With PBEsol, we obtain for Pd₂CuIn [P4/mmm] (biaxially strained by +1% in the (110) plane) a density of states within about 0.2 eV of the Fermi energy of 0.214 states/eV per atom, a strain energy of 2.468 meV atom⁻¹ and an avg. in-plane stress (+ = tension) of 2.554 GPa.